Calculated properties

Pm-3m BaSnO3(100) on I-42d AgGaS2(101) was studied in r²SCAN+rVV10, where its work of separation equals 1.07 J/m², its shortest distance across equals 1.85 Å and its interface dipole equals -1.23 eV. Within hybrid DFT (HSE06), rhombohedral SrLaSbTe (R3m, rhombohedral) is found to have a calculated band gap of 0.91 eV. Within PBEsol+SOC, MnAl2Ge (Cmcm) (spins ferromagnetic) is found to have a density of states within about 0.4 eV of the Fermi level of 0.480 states/eV per atom, a largest spin moment on one atom of 0.418 μB and a largest orbital moment on one atom, in size of 0.004 μB. Within DFT (r2SCAN), orthorhombic CeRuH4 (Cmcm, orthorhombic) is found to have a cohesive energy of 3.77 eV/atom and a density of 6.79 g/cm³.